First-principles data

| Compound | Symmetry | Case | Method | Remark | Result | measured |
|---|---|---|---|---|---|---|
| NaW2O2Br6 | Immm | - | r2SCAN+rVV10 | - | optical transmission window width above the lowest-energy plasmon 0.56 eV; bandwidth of hyperbolic dispersion 0.89 eV; C* 9; CIELAB lightness 57; a* value 1; colour coordinate b* -9 | - |
| Hg in 400 nm of Ga19In17N36, doped to 3e16 cm⁻³ | - | - | VASP (HSE06 on PBE+U geometries) | - | defect energy level relative to the valence band maximum 0.7583 eV; open-circuit voltage Voc 1.36 V | - |
| antifluorite distrontium silicide | - | - | HSE06@PBE | - | computed band gap 0.80 eV | - |
| YNiSb | F-43m | +2.4% biaxial strain in the (001) plane | DFT-PBEsol | - | mass density 6.991 g/cm³; mean nearest-neighbor separation 2.750 Å; distance from nickel to the closest atom in its first coordination shell 2.750 Å; largest Ni–ligand distance in the first coordination shell 2.750 Å; out-of-plane strain normal to (001) -1.018 % | - |
| calcium magnesium nitride | P-3m1, no. 164 | - | DFT (r2SCAN) | without LO-TO splitting | highest phonon wavenumber at q = 0 (without LO–TO splitting) 517 cm-1 | - |
| MnCr3V3O7(OH)7 | P1, no. 1 | - | r2SCAN+U+rVV10 | the magnetic order is undecided | maximum local moment m_max 3.48 μB; saturation magnetization 0.88 T; energy advantage of parallel spin alignment over the best alternative arrangement -5 meV per magnetic atom | - |
| cubic perovskite thallium manganese chloride | - | - | DFT-PBE | - | mass density 4.75 g/cm³; energy relative to competing phases 11 meV/atom; cohesive energy of the solid 3.13 eV atom⁻¹ | TlMnCl3 (phase not stated): density = 4.856 g/cm³ (298 K, from lattice constants) |
| B2NP | Amm2, no. 38 | -1.5% uniaxial strain along [100] | HSEsol | - | computed band gap 0.92 eV | - |
| hcp Cd | P63/mmc | +0.8% uniaxial strain along [0001] | DFT-PBEsol | - | lattice constant a 2.935 Å; c 5.691 Å; mass density 8.795 g/cm³; mean nearest-neighbor separation 2.935 Å; distance from cadmium to the closest atom in its first coordination shell 2.935 Å; largest Cd–ligand distance in the first coordination shell 3.312 Å | unstrained Cd (distorted hexagonal, P63/mmc): density = 8.65 g/cm³; unstrained Cd (hcp, P63/mmc): a = 2.98, c = 5.63 Å (298 K) |
| TaMo2 | I4/mmm, no. 139 | - | PET-MAD-S 1.6 (machine-learned potential) | - | cell volume per atom 16.4 Å³/atom | - |
| Hf2N2IBr | - | 2D form, two layers, parallel, I over Hf | PET-MAD-S 1.6+D3(BJ) (machine-learned potential) | - | interlayer binding energy of the bilayer 0.328 J m-2 | - |
| PbAc2MnO6 | P2_1/c, no. 14 | - | hybrid DFT (HSE06) | - | mass density 9.11 g/cm³; energy relative to competing phases 114 meV/atom | - |
| zinc-blende SiGe | - | -0.8% biaxial strain in the (001) plane | DFT-PBEsol | - | computed band gap 0.38 eV | Si0.5Ge0.5 (alloy, amorphous): optical gap = 1.43 eV (film, hydrogenated a-Si,Ge:H, about 50 at.% Ge, magnetron sputtered, Tauc plot) |
| EuTiTaO6 | P312, no. 149 | - | DFT (r2SCAN) | - | cell volume per atom 12.8 Å³/atom | - |
| LiAgCu | Imma, no. 74 | - | SevenNet-0 (machine-learned potential) | - | lowest optical-branch frequency at the BZ center (negative for an imaginary mode) -26.22 cm-1 | - |
| LiBa2AlO4 | Cmc21 | - | DFT-PBE | - | E_form -2.64 eV atom⁻¹ | - |
| Tl4Br3Cl | P4/mmm, no. 123 | - | r2SCAN+rVV10 | - | cell volume per atom 29.9 Å³/atom | - |
| Eu3(BO3)(PO4) | R3m, no. 160 | - | r2SCAN+rVV10 | - | mass density 6.40 g/cm³; energy relative to competing phases 58 meV/atom; cohesive energy of the solid 6.18 eV atom⁻¹; total DOS at the Fermi energy 0.11 per eV per atom | - |
| Zr2Os3Ir | P6_3/mmc, no. 194 | - | DFT (r2SCAN) | - | mass density 15.62 g/cm³; energy relative to competing phases 10 meV/atom; cohesive energy of the solid 7.67 eV atom⁻¹; total DOS at the Fermi energy 0.50 per eV per atom | - |
| silver tetrafluoroaurate | P4/mbm, no. 127 | - | DD-r2SCANH with spin-orbit coupling | - | computed band gap 3.35 eV | - |
| Ho2CuSb4 | Pccm, no. 49 | - | r2SCAN+rVV10 | - | free-carrier plasma frequency along the direction where it is highest 5.97 eV; plasma frequency anisotropy (ωp,max − ωp,min) 3.60 eV | - |
| GaAs containing 10^19.8 Be atoms/cm³, grown at 800 °C and anion richness 0.55 (0 = anion-poor, 1 = anion-rich) | - | - | Our DFT code (r2SCAN) | in holes, at the solubility limit | log10 doping limit (cm⁻³) 20.66 | - |
| KBa2NPo | Cmcm, no. 63 | - | r2SCAN+rVV10 | - | cell volume per atom 33.5 Å³/atom | - |
| Sb4As2Te3 | P-3m1 | - | r2SCAN+rVV10 | - | cell volume per atom 28.8 Å³/atom | - |